Computed values

formula & symmetry & case & functional & formation energy from the elements [eV atom⁻¹] & experiment \\
\hline
orthorhombic K2ZrRuO6 & Amm2, No. 38 & - & r²SCAN & -2.02 & - \\
tetragonal MoWB2O8 & P-4, No. 81 & 2 + 2 superlattice & PBEsol & -1.95 & - \\
tetragonal BiScSnO6 & P4_2nm, No. 102 & - & r2SCAN+rVV10 & -2.11 & - \\
LiSc2S3 & P-3m1 & - & r²SCAN & -2.06 & - \\
monoclinic YSc4N5 & C2/m, No. 12 & - & PBEsol & -2.02 & - \\
CoCuPtAl2 & Pmn21 & 2 + 2 superlattice & PET-OMat-S (machine-learned potential) & -0.34 & - \\
TiS2 & P-3m1 & - & HSE06+D3 & -1.47 & formation enthalpy = -407.1 kJ/mol (hexagonal, 298 K) \\
rhodonite (MnSiO3) & - & - & r2SCAN+U & -2.71 & formation enthalpy = -1320 kJ/mol (triclinic, 298 K) \\
orthorhombic Ba2CuSn3 & Fmmm, No. 69 & - & r²SCAN & -0.63 & - \\
hexagonal Ba2Au3In6 & P-62m, No. 189 & - & r²SCAN & -0.57 & - \\
perovskite RbMnF3 & Pm-3m, No. 221 & - & PBEsol & -2.50 & - \\
hexagonal TiBiSe2 & P-6m2, No. 187 & - & SevenNet-l3i5 (machine-learned potential) & -0.82 & - \\
monoclinic Mg2V(PO4)(P2O7) & P2_1/c, No. 14 & - & r2SCAN+U & -2.69 & - \\
monoclinic Nd2PdBi & P2_1/c, No. 14 & no spin & r²SCAN & -0.90 & - \\
tetragonal Zr2PbO2 & I4/mmm, No. 139 & - & r2SCAN+rVV10 & -2.34 & - \\
orthorhombic Au2Ni3AgIn2 & C222, No. 21 & - & vdW-DF2 & 0.07 & - \\